Calculated properties

According to DFT (PBEsol), Cs2RbK3TeS2Se3 (No. 1) has a cell volume of 449.8 Å³ and a number of atoms in the cell of 12.
At the rev-vdW-DF2 level, Ge3AsO4F3 (No. 146) shows a cell volume (hexagonal axes, 33 atoms) of 552.7 Å³.
According to DFT (PBEsol), TiNi4Ga (No. 12) has a unit-cell volume (Z = 2) of 138.9 Å³.
According to DFT (PBEsol), ordered In0.25Al0.75P (No. 139) has a unit-cell volume of 274.7 Å³, a number of atoms in the cell of 16 and a volume per atom of 17.17 Å³.
At the DFT (PBEsol) level, Hf3SiO8 (No. 121) shows a volume of the conventional unit cell of 251.5 Å³ and a number of formula units Z of 2.
At the DFT (r2SCAN) level, LaNiCu4 (No. 65) shows a unit-cell volume of 181.3 Å³ and a number of atoms in the cell of 12.
At the DFT (PBEsol) level, GaAl3O6 (No. 148) shows a unit cell volume (hexagonal axes) of 281.7 Å³, a number of formula units Z of 3 and a volume per atom of 9.390 Å³.
At the hybrid DFT (HSE06) level, CoRh4 (I4/m) shows a unit cell volume of 134.7 Å³ and a number of formula units Z of 2.
At the vdW-DF3-opt1 level, Sc3Pd2Cu (P4/mmm) shows a conventional cell volume of 102.8 Å³ and a number of atoms in the cell of 6.
According to rVV10, ZrTaSe2Te2 (P-3m1) has a volume of the unit cell (6 atoms) of 161.3 Å³.
At the DFT (r2SCAN) level, MgTa2O5 (P2/c) shows a conventional cell volume (Z = 8) of 719.4 Å³ and a volume per atom of 11.24 Å³.
At the DFT (PBEsol) level, Y2OsNiSi2Ge2 (Pm) shows a cell volume V of 139.7 Å³ and a number of atoms in the cell of 8.
At the optB88-vdW level, A15 V3Ga (Pm-3n) shows a cell volume V of 108.4 Å³ and a number of formula units Z of 2.
At the DFT (LDA) level, Cd2Sn2P3Sb (No. 5) shows a unit-cell volume (16 atoms) of 421.2 Å³.
At the r2SCAN+D3(BJ) level, C18H12Br4 (P-1) shows a unit cell volume of 429.3 Å³ and a number of formula units Z of 1.
According to SevenNet-l3i5 (machine-learned potential), Cs2TaBr6 (No. 225) has a unit cell volume (Z = 4) of 1388 Å³.
At the PET-MAD-S 1.6 (machine-learned potential) level, PbHgSe2 (No. 12) shows a unit cell volume of 426.5 Å³, a number of formula units Z of 4 and a volume per atom of 26.66 Å³.
According to DFT (PBEsol), Cu5Fe (No. 65) (remark: doubtful: two programs disagree under PBEsol) has a unit cell volume of 136.7 Å³, a number of formula units Z of 2 and a volume per atom of 11.39 Å³.
At the DFT (r2SCAN) level, barium hafnium sulfide (No. 167) shows a volume of the unit cell (hexagonal axes) of 740.8 Å³ and a number of formula units Z of 6.
According to PET-OMAD-S (machine-learned potential), In5BAs6 (No. 6) has a unit-cell volume of 305.2 Å³ and a number of atoms in the cell of 12.
According to r2SCAN+D3(BJ), Ta2Te8ICl (No. 1) has a unit-cell volume of 369.3 Å³, a number of atoms in the cell of 12 and a volume per atom of 30.77 Å³.
At the r2SCAN+rVV10 level, Au3SeF (No. 160) shows a volume of the conventional unit cell (hexagonal axes) of 309.1 Å³, a number of atoms in the cell of 15 and a volume per atom of 20.61 Å³.
At the DFT (r2SCAN) level, MgAu6Zn5 (No. 71) shows a cell volume of 381.4 Å³ and a number of atoms in the cell of 24.
At the DFT (r2SCAN) level, Cu5AgZnO8 (No. 71) shows a volume of the conventional unit cell of 381.6 Å³, a number of atoms in the cell of 30 and a volume per atom of 12.72 Å³.
At the HISS level, Zr3GeO8 (P-43m) shows a cell volume V (Z = 1) of 127.7 Å³.
At the SevenNet-0 (machine-learned potential) level, Mg3CdZn2S6 (No. 6) shows a unit cell volume of 271.2 Å³ and a number of formula units Z of 1.
According to DFT (PBEsol), ordered Mg0.75Zn0.25Cl2 (No. 5) (remark: doubtful) has a volume of the unit cell of 700.7 Å³ and a number of atoms in the cell of 24.
At the PET-OMAD-S (machine-learned potential) level, rock-salt ZnO (Fm-3m) shows a unit-cell volume (8 atoms) of 77.71 Å³ and a volume per atom of 9.714 Å³.
At the PET-OMAD-S (machine-learned potential) level, NbCu2 (No. 139) shows a unit cell volume (6 atoms) of 80.76 Å³ and a volume per atom of 13.46 Å³.
At the SevenNet-l3i5 (machine-learned potential) level, Rh3Pt2Ni (No. 156) (remark: not the ground state) shows a conventional cell volume (6 atoms) of 85.43 Å³.
According to MACE-MPA-0 (machine-learned potential), rock-salt titanium monoxide has a conventional cell volume of 77.29 Å³, a number of atoms in the cell of 8 and a volume per atom of 9.661 Å³.
According to SevenNet-0+D3(BJ) (machine-learned potential), YBiO4 (No. 13) has a unit cell volume of 161.6 Å³ and a number of formula units Z of 2.